DFT results

PBEsol+DMFT run on Ti₃In(110) slab in No. 225, thickness t = 4.6 Å finished: Sommerfeld coefficient = 18.216 mJ/(mol K²)
PBEsol+DMFT run on La₄Ti₂MgZnN₂ in No. 139 finished: Sommerfeld coefficient = 65.03 mJ/(mol K²)
PBEsol+DMFT run on FeTi2Ga2 in P4/mbm finished: Sommerfeld coefficient = 22.835 mJ/(mol K²)
PBEsol+DMFT run on Zr₃CoZn₂ in No. 123 (remark: not the ground state) finished: Sommerfeld coefficient = 10.746 mJ/(mol K²)
PBEsol+DMFT run on Ti₅Ga in No. 65 finished: Sommerfeld coefficient = 24.222 mJ/(mol K²)
PBEsol+DMFT run on Ti2WCu4Al in P21/m finished: Sommerfeld coefficient = 13.440 mJ/(mol K²)
PBEsol+DMFT run on fcc rhodium metal (Rh), under biaxial strain of -2% in the (110) plane finished: Sommerfeld coefficient = 3.544 mJ/(mol K²); vs lab value: unstrained Rh (fcc, Fm-3m): Sommerfeld coefficient 4.9 mJ/(mol K²)
PBEsol+DMFT run on Cu2Ni4Pd in Cm finished: Sommerfeld coefficient = 98.49 mJ/(mol K²)
PBEsol+DMFT run on Ni₈Te(001) slab in No. 139, thickness t = 7.2 Å finished: Sommerfeld coefficient = 184.50 mJ/(mol K²)
PBEsol+DMFT run on V₃FeAl₂C₂ in No. 156 finished: Sommerfeld coefficient = 59.704 mJ/(mol K²)
PBEsol+DMFT run on FeAuSb₄(010) slab in No. 14, thickness t = 6.4 Å finished: Sommerfeld coefficient = 18.264 mJ/(mol K²)
PBEsol+DMFT run on CoVAl in No. 107 finished: Sommerfeld coefficient = 9.771 mJ/(mol K²)
PBEsol+DMFT run on WNb2S6 in P-6m2 finished: Sommerfeld coefficient = 14.868 mJ/(mol K²)
PBEsol+DMFT run on Ta₃TiC₄ in No. 221 finished: Sommerfeld coefficient = 5.904 mJ/(mol K²)
PBEsol+DMFT run on MgCrFe₂B₄ in No. 47 finished: Sommerfeld coefficient = 34.544 mJ/(mol K²)
PBEsol+DMFT run on Ir₂CoZn, thin (110)-oriented layer, thickness ≈ 8 Å, Ru substituted for the outermost Co finished: Sommerfeld coefficient = 16.228 mJ/(mol K²)
PBEsol+DMFT run on NaRhSe₂(11-20) slab in No. 166, thickness t = 3.8 Å finished: Sommerfeld coefficient = 9.468 mJ/(mol K²)
PBEsol+DMFT run on TiV2SnO in Cmcm finished: Sommerfeld coefficient = 10.215 mJ/(mol K²)
PBEsol+DMFT run on L12 TaRh₃, ε_[110] = -2.4%, uniaxial finished: Sommerfeld coefficient = 5.208 mJ/(mol K²)
PBEsol+DMFT run on Ti₄S₆TeSe in No. 8 finished: Sommerfeld coefficient = 4.88 mJ/(mol K²)
PBEsol+DMFT run on Ru₃Si in No. 123 finished: Sommerfeld coefficient = 7.624 mJ/(mol K²)
PBEsol+DMFT run on Ir₂Co₄AlGa₅ in No. 139 finished: Sommerfeld coefficient = 24.16 mJ/(mol K²)
PBEsol+DMFT run on TaIrRhZn in I-4m2 finished: Sommerfeld coefficient = 2.756 mJ/(mol K²)
PBEsol+DMFT run on D022 vanadium trialuminide (VAl3) in No. 139, under biaxial strain of +0.5% in the (110) plane finished: Sommerfeld coefficient = 3.108 mJ/(mol K²)
PBEsol+DMFT run on Hf2TaVS8 in P3m1 finished: Sommerfeld coefficient = 30.76 mJ/(mol K²)
PBEsol+DMFT run on Co₃Ni₅ in No. 25 finished: Sommerfeld coefficient = 147.28 mJ/(mol K²)
PBEsol+DMFT run on Nb₆PtGa in No. 200 finished: Sommerfeld coefficient = 41.040 mJ/(mol K²)
PBEsol+DMFT run on Ru₂CuAl₃ in No. 10 finished: Sommerfeld coefficient = 5.448 mJ/(mol K²)
PBEsol+DMFT run on YMn2GeSi, (100) film, about 8 Å thick, with Re for the outermost Mn finished: Sommerfeld coefficient = 13.565 mJ/(mol K²)
PBEsol+DMFT run on TiAgGa in No. 194 finished: Sommerfeld coefficient = 10.677 mJ/(mol K²)
PBEsol+DMFT run on CoRh₂Au in No. 119 finished: Sommerfeld coefficient = 47.44 mJ/(mol K²)
PBEsol+DMFT run on Cu3Au-type VIr₃ finished: Sommerfeld coefficient = 5.276 mJ/(mol K²)